Computed values

When GeO$_8$Si$_3$ [C2, No. 5] is calculated with DFT (r2SCAN), the cell volume V is 344.8 Å³ and the number of formula units Z is 2.
When Nb$_2$O$_6$Ti [P321, No. 150] is calculated with DFT (r2SCAN), the cell volume V (27 atoms) is 303.2 Å³.
When Al$_6$AsN$_5$ [P31m, No. 157] is calculated with DFT (PBEsol), the cell volume V is 143.3 Å³ and the number of formula units Z is 1.
We ran r²SCAN+rVV10 on Br$_4$ClCs$_8$H$_3$ [R$\bar{3}$m, No. 166] and found that its cell volume V (hexagonal axes) is 1955 Å³ and its number of atoms in the cell is 48.
We ran r²SCAN+U on CoKO$_2$ [Pca2$_1$, No. 29] and found that its cell volume V is 248.6 Å³ and its number of formula units Z is 4.
When Ni$_2$Ru$_3$Ta$_3$ [P4mm, No. 99] is calculated with DFT (r2SCAN), the cell volume V (Z = 1) is 115.9 Å³ and the volume per atom is 14.49 Å³.
When AuPd$_2$Sn$_4$ [C2/m, No. 12] is calculated with DFT (PBEsol), the cell volume V (14 atoms) is 301.4 Å³ and the volume per atom is 21.53 Å³.
When zinc-blende SZn [F$\bar{4}$3m, No. 216] is calculated with hybrid DFT (HSE06), the cell volume V (Z = 4) is 159.7 Å³.